Calculated properties

Ga4GeO8(001) covered by TiAl(001), lattice match 2 | r²SCAN+rVV10 | shortest nearest-neighbour distance across the interface: 1.96 angstrom | interface dipole barrier: -0.667 eV
Bi2OS2(001) covered by Ir3Ge7(100) | r²SCAN+rVV10 | shortest nearest-neighbour distance across the interface: 2.34 angstrom
Ca3AsN(110) covered by hexagonal C(0001) | r²SCAN+rVV10 | shortest nearest-neighbour distance across the interface: 2.93 angstrom | interface dipole barrier: 2.03 eV
Sr3V2O8(0001) covered by SrPd5(0001) | r²SCAN+rVV10 | shortest nearest-neighbour distance across the interface: 2.21 angstrom | interface dipole barrier: 3.20 eV
RbSmS2(0001) covered by NbGa3(101) | r²SCAN+rVV10 | shortest nearest-neighbour distance across the interface: 3.41 angstrom | interface dipole barrier: 2.23 eV
ZrSe2(0001) covered by ScS(100) | r²SCAN+rVV10 | shortest nearest-neighbour distance across the interface: 2.71 angstrom | interface dipole barrier: -2.43 eV
Cu2ZnGeS4(103) covered by ErMg(110), lattice match 3 | r²SCAN+rVV10 | shortest nearest-neighbour distance across the interface: 2.35 angstrom | interface dipole barrier: -1.14 eV
Cu3NbS4(100) covered by ZnSb(100) | r²SCAN+rVV10 | shortest nearest-neighbour distance across the interface: 2.50 angstrom
WSe2(0001) covered by V3Si(111) | r²SCAN+rVV10 | shortest nearest-neighbour distance across the interface: 2.45 angstrom | interface dipole barrier: -0.61 eV
Fm-3m Pt(111) on R-3c GaF3(0001) | r²SCAN+rVV10 | shortest nearest-neighbour distance across the interface: 2.16 angstrom | interface dipole barrier: -1.77 eV
AlP(100) covered by Cu3TaTe4(100) | r²SCAN+rVV10 | shortest nearest-neighbour distance across the interface: 2.24 angstrom
P-3m1 Sc2C(01-11) on P-421m BaS3(100) | r²SCAN+rVV10 | shortest nearest-neighbour distance across the interface: 1.79 angstrom | interface dipole barrier: -1.42 eV
I4/mmm WSi2(101) on C2/m BaBiO3(010) | r²SCAN+rVV10 | shortest nearest-neighbour distance across the interface: 1.64 angstrom | interface dipole barrier: 0.592 eV
RbNdSe2(10-14) covered by hexagonal NbN(10-10) | r²SCAN+rVV10 | shortest nearest-neighbour distance across the interface: 2.95 angstrom | interface dipole barrier: 0.95 eV
SrAs(10-10) covered by Cu(100) | r²SCAN+rVV10 | shortest nearest-neighbour distance across the interface: 2.46 angstrom | interface dipole barrier: 1.85 eV
ZnGeP2(110) covered by As(0001) | r²SCAN+rVV10 | shortest nearest-neighbour distance across the interface: 2.39 angstrom | interface dipole barrier: -0.52 eV
I4/m Nb5Te4(100) on Ia-3 Lu2O3(110) | r²SCAN+rVV10 | shortest nearest-neighbour distance across the interface: 2.13 angstrom | interface dipole barrier: 1.32 eV
cubic C(110) covered by ZnSe2(110) | r²SCAN+rVV10 | shortest nearest-neighbour distance across the interface: 2.03 angstrom
ZrS2(0001) covered by Al6Ge5(10-11) | r²SCAN+rVV10 | shortest nearest-neighbour distance across the interface: 2.32 angstrom
GaF3(0001) covered by LiPd(0001) | r²SCAN+rVV10 | shortest nearest-neighbour distance across the interface: 1.88 angstrom
Sr3Ti2O7(001) covered by Ca(100) | r²SCAN+rVV10 | shortest nearest-neighbour distance across the interface: 2.21 angstrom | interface dipole barrier: 1.46 eV
SnO(001) covered by TiSi2(111) [Fddd] | r²SCAN+rVV10 | shortest nearest-neighbour distance across the interface: 2.88 angstrom | interface dipole barrier: 0.607 eV
cubic ZnS(110) covered by Ti2N(210) | r²SCAN+rVV10 | shortest nearest-neighbour distance across the interface: 2.36 angstrom | interface dipole barrier: -0.802 eV
Zn2PN3(100) covered by Si2N2O(100), lattice match 2 | r²SCAN+rVV10 | shortest nearest-neighbour distance across the interface: 1.82 angstrom